{"compound": "Ca3MgN2", "space_group": "C2/m", "method": "r2SCAN+rVV10", "Bader partial charge averaged over Ca sites [e]": 1.10, "Bader partial charge averaged over Mg sites [e]": 1.13, "Bader partial charge averaged over N sites [e]": -2.22}